r²SCAN run on Ti4InN [#63] finished: magnetisation = 0.036 T, spin polarisation at Fermi level = -1 %
DD-RSH-CAM run on 2H-tungsten diselenide, W-site B (remark: further charges may be stable) finished: zero phonon line (electron capture at charge 0) = 0.88 eV, relaxation energy (electron capture at charge 0) = 0.09 eV, emission peak if radiative (electron capture at charge 0) = 0.79 eV, emission width at 300 K (electron capture at charge 0) = 0.17 eV
r²SCAN run on Mn2Ga2Ge [#12] finished: elastic constant (C44) = 48.8 GPa, elastic constant (C55) = 33.5 GPa, elastic constant (C66) = 49.6 GPa, elastic constant (C15) = 10.4 GPa, elastic constant (C25) = -13.1 GPa, elastic constant (C35) = 0.6 GPa
r²SCAN run on TaRh [#123] finished: density of states within about 0.4 eV of the Fermi level = 0.743 states/eV per atom